Calculated properties

According to r2SCAN+U shifted to the HSE06 gap, MgNiF₅ [P2₁/c] has a refractive index n (λ → ∞) of 1.59, a high-frequency dielectric constant of 2.52, an optical constant n at 589 nm of 1.62, a long-wavelength birefringence of 0.140, a birefringence value (Δn) at λ = 589 nm of 0.161 and a ν_d of 24.